DFT results

Within DFT-r2SCAN, Zr3NiCu2 (space group Cmmm) is found to have an elastic stiffness constant C44 of 38.1 GPa and an elastic stiffness constant C55 of 43.7 GPa.

RbPb2Cl5 (space group P21/c) was studied in LAK, where its enthalpy of formation equals -1.79 eV atom⁻¹.

NiCuAl (space group Cmcm, orthorhombic) was studied in DFT-r2SCAN, where its average atomic basin volume of nickel from Bader analysis equals 16.1 Å^3, its average atomic basin volume of copper from Bader analysis equals 13.0 Å^3 and its average atomic basin volume of aluminum from Bader analysis equals 5.9 Å^3.

Ti10Ga3Sb3 (space group P-62m) was studied in DFT-r2SCAN, where its Sb quadrupolar coupling constant CQ (absolute value) equals 142 MHz and its maximum antimony nuclear quadrupole resonance (NQR) frequency equals 37.8 MHz.

Within DFT-r2SCAN, Eu5Si3 (space group I4/mcm, tetragonal) is found to have a Eu 5d electron count per atom (filled states) of 1.5, a europium 5d band centre (filled states only, Fermi level at zero) of -1.92 eV, a Eu 4f electron count per atom (filled states) of 6.8, a europium 4f band centre (filled states only, Fermi level at zero) of -0.36 eV, a Si 3p electron count per atom (filled states) of 3.0 and a silicon 3p band centre (filled states only, Fermi level at zero) of -1.62 eV.

Within DFT-r2SCAN, Na2CaMg(PO4)2 (space group P21/c, monoclinic) is found to have a calculated band gap of 6.12 eV.

tetragonal SrTiO3 (space group I4/mcm) (+1.5% biaxial strain in the (110) plane) was studied in DFT-PBEsol, where its strain-induced change in total energy equals 6.027 meV atom⁻¹ and its mean in-plane stress σ∥ (positive = tensile) equals 5.429 GPa.

Within DFT-r2SCAN, Hf2VAl3 (space group R-3m, rhombohedral) is found to have a modulus of rigidity of 104 GPa and a Young's modulus E of 245 GPa.

Within r2SCAN+rVV10, RbSrSnSe3 (space group Cmcm, orthorhombic) is found to have a 400–700 nm absorption cross section per volume of a sphere in water in the small-particle limit of 4.3 μm²/μm³ and a 700–1350 nm absorption cross section per volume of a sphere in water in the small-particle limit of 14 μm²/μm³.

Within DFT-r2SCAN, a (1 0 0) slab of MnAu (space group P4/mmm, tetragonal) (Mn termination above Au and, on the other side, Au termination above Mn) is found to have a mean E_surf of 1.50 J/m^2 and an isotropic part of the mean tensile surface stress of 1.1 N/m.

Within DFT-r2SCAN, Mg3Ir5B2 (space group P4/mbm, tetragonal) is found to have a λ at the reflectance dip of 530 nm and a reflectance at the dip minimum of 39 %.

Within r2SCAN+rVV10 shifted to the HSE06 gap, CaSb2O4 (space group C2/m, monoclinic) is found to have a n∞ of 2.07, an ε_inf of 4.30, a RI at 589 nm of 2.15, an optical anisotropy Δn in the long-wavelength limit of 0.134, a birefringence value (Δn) at λ = 589 nm of 0.160 and an Abbe number Vd of 19.

A (0 1 3) slab of YMgAlB6 (space group Pmma, orthorhombic) was studied in DFT-r2SCAN, where its surface formation energy equals 2.03 J/m^2.

BaYPd2In4 (space group Amm2, orthorhombic) was studied in DFT-r2SCAN, where its atomic volume equals 24.1 Å3/atom.

Within DFT-r2SCAN, La6In2Sb (space group P-62m, hexagonal) is found to have a Sb quadrupolar coupling constant CQ (absolute value) of 62.9 MHz and a maximum antimony nuclear quadrupole resonance (NQR) frequency of 18.9 MHz.

The (110) surface of Zr3Au (space group P4/mmm) (9.0 Å film) was studied in DFT-HSE06, where its electronic DOS in a window of about ±0.2 eV centered on the Fermi energy equals 1.049 states/eV per atom.

Within r2SCAN+rVV10 with HSE06 band edges, tellurium on the antimony site in orthorhombic Sb2Se3 (space group Pnma, orthorhombic) (crystallographic site 4c, frac. coords. [0.03, 0.25, 0.17]) (remark: further charges may be stable) is found to have an ε(+/-) − Ev of 0.81 eV and an Ec − ε(+/-) of 0.60 eV.

monolayer SnS on PtTe was studied in r2SCAN+rVV10, where its unrelaxed work of adhesion equals 0.384 J/m^2, its interlayer distance equals 3.222 Å, its contact work function equals 4.771 eV and its sheet-induced vacuum level shift equals -0.248 eV.

MgZrRuAu (space group P4mm, tetragonal) was studied in PET-OMat-S (machine-learned potential), where its lowest zone-centre optic mode frequency (negative when imaginary) equals 99.19 1/cm.

Within r2SCAN+rVV10, SbSiSe3 (space group R-3) (at 300 K) is found to have a lattice thermal conductivity along the a axis of 2.3 W m⁻¹ K⁻¹, a lattice thermal conductivity along [010] of 2.3 W m⁻¹ K⁻¹ and a lattice thermal conductivity κl in the c direction of 0.71 W m⁻¹ K⁻¹.

Within r2SCAN and r2SCAN+rVV10, BaLaAuSe3 (space group Cmcm, orthorhombic) is found to have a frequency of the highest polar LO mode of 198 1/cm.

MgScCu2 (space group Fm-3m, cubic) (under biaxial strain of -2% in the (111) plane) was studied in DFT-r2SCAN, where its atomic volume equals 15.6 Å3/atom.

Ti3TaIr2 (space group P4/mmm, tetragonal) was studied in DFT-r2SCAN, where its ε″ (interband, 3 eV) equals 18 and its ε″ (interband, 5 eV) equals 13.

Within DFT-PBEsol, Sc2Pt4Cu2B (space group I4/mmm) is found to have a lowest zone-centre optic mode frequency (negative when imaginary) of 63.16 1/cm.

a crystalline HfTiC2/Al2O3 gate stack, with 2 O/nm² at the interface was studied in r2SCAN with HSE06 band edges (remark: a learned potential made the glass; doubtful), where its ΦBp equals 4.49 eV.

Within DFT-r2SCAN, Ga2AsS4 (space group P4/nnc, tetragonal) is found to have an average electron effective mass of 3.20 m_0.

defect chalcopyrite MnGa2Se4 (T/K = 300) was studied in DFT-r2SCAN, where its 3rd-order/2nd-order force ratio in percent for thermal displacements with classical statistics equals 18, its % of heat-carrying phonon scattering from 4ph processes equals 8 and its wave-like tunneling share of κL in percent equals 1.

S (space group P3221, trigonal) was studied in HSE06+BSE, where its electron–hole binding energy of the lowest direct excitonic state equals 0.765 eV, its spectral position of the lowest-energy bright exciton equals 3.001 eV and its refractive index n at 589 nm with electron-hole interaction equals 2.603. In experiments on S (orthorhombic, Fddd), the refractive index is 2.04 (at 589 nm).

Y6Cu5Al (space group Cmmm, orthorhombic) was studied in DFT-r2SCAN, where its ħω_p equals 3.29 eV, its √⟨v_F²⟩ equals 4.01 ×10⁵ m/s, its product of resistivity and mean free path equals 19.1 ×10⁻¹⁶ Ω m², its min. plasma freq. equals 3.15 eV, its maximum Drude plasma frequency equals 3.37 eV and its best-axis ρλ equals 18.4 ×10⁻¹⁶ Ω m².

Na2CeCdO4 (space group P2/m, monoclinic) was studied in DFT-r2SCAN, where its F_vib including zero-point energy at 50 K equals 46 meV atom⁻¹, its F_vib including zero-point energy at 100 K equals 44 meV atom⁻¹, its F_vib including zero-point energy at 200 K equals 31 meV atom⁻¹, its F_vib including zero-point energy at 298 K equals 8 meV atom⁻¹, its F_vib including zero-point energy at 600 K equals -100 meV atom⁻¹ and its F_vib including zero-point energy at 1000 K equals -302 meV atom⁻¹.

CoPt2Ni3 (space group Cm, monoclinic) was studied in DFT-PBEsol, where its enthalpy of formation equals -0.03 eV atom⁻¹.

Al4PAs3 (space group Amm2) was studied in optB88-vdW, where its orientationally averaged effective hole mass (harmonic average) equals 0.265 m_0.